DFT results

Al3MnNi2Ti3 in P-62m, #189 by r2SCAN meta-GGA => Ti–Mn nearest-neighbor distance 2.40 Å, Ti–Ni nearest-neighbor distance 2.62 Å, Ni–Al nearest-neighbor distance 2.64 Å
CsCaNdBr6 in P-31c by r2SCAN+rVV10 => Ca–Br nearest-neighbor distance 2.89 Å, Nd–Br nearest-neighbor distance 2.90 Å, Cs–Br nearest-neighbor distance 3.56 Å
RhIr3Ge4 in Pm by r2SCAN meta-GGA => Ir–Ge nearest-neighbor distance 2.48 Å, Rh–Ge nearest-neighbor distance 2.48 Å
MgMn5Cl12 in C2/m by r2SCAN+U+rVV10 => Mg–Cl nearest-neighbor distance 2.51 Å, Mn–Cl nearest-neighbor distance 2.54 Å
Cl5KPu in C2/c, #15 by r2SCAN+rVV10 => Pu–Cl nearest-neighbor distance 2.54 Å, K–Cl nearest-neighbor distance 3.11 Å
CuTi4Zn in P4/mmm, #123 by r2SCAN meta-GGA => Ti–Cu nearest-neighbor distance 2.69 Å, Ti–Zn nearest-neighbor distance 2.75 Å
Ag2AuMg in I-4m2, #119 by r2SCAN meta-GGA => first-neighbor distance r(Ag–Ag) 2.89 Å, Mg–Ag nearest-neighbor distance 2.89 Å, Mg–Au nearest-neighbor distance 2.89 Å
Cu3Ni5Zn3 in P1, #1 by r2SCAN meta-GGA => Cu–Zn nearest-neighbor distance 2.47 Å, first-neighbor distance r(Ni–Ni) 2.47 Å, Ni–Zn nearest-neighbor distance 2.47 Å, Ni–Cu nearest-neighbor distance 2.49 Å
GeS3Sc4 in I4/mmm, #139 by r2SCAN meta-GGA => Sc–Ge nearest-neighbor distance 2.63 Å, Sc–S nearest-neighbor distance 2.64 Å
MgNi4P2 in R-3m by r2SCAN meta-GGA => Ni–P nearest-neighbor distance 2.18 Å, Mg–Ni nearest-neighbor distance 2.80 Å
Cr8MoTa3 in P3m1, #156 by r2SCAN meta-GGA => first-neighbor distance r(Cr–Cr) 2.38 Å, Mo–Cr nearest-neighbor distance 2.79 Å, Ta–Cr nearest-neighbor distance 2.79 Å
NbSi in Pnma, #62 by r2SCAN meta-GGA => first-neighbor distance r(Si–Si) 2.41 Å, Nb–Si nearest-neighbor distance 2.61 Å
Ba2CeO6Sc in I4/m, #87 by r2SCAN meta-GGA => Sc–O nearest-neighbor distance 2.10 Å, Ce–O nearest-neighbor distance 2.21 Å, Ba–O nearest-neighbor distance 2.82 Å
Ga2Li2Pt in R-3m, #166 by r2SCAN meta-GGA => first-neighbor distance r(Li–Li) 2.60 Å, Pt–Ga nearest-neighbor distance 2.60 Å
O24P6Ti5V in P1, #1 by r2SCAN+U => P–O nearest-neighbor distance 1.50 Å, Ti–O nearest-neighbor distance 1.93 Å, V–O nearest-neighbor distance 1.93 Å
CuSn3Sr2 in Fmmm, #69 by r2SCAN meta-GGA => Cu–Sn nearest-neighbor distance 2.51 Å, Sr–Sn nearest-neighbor distance 3.55 Å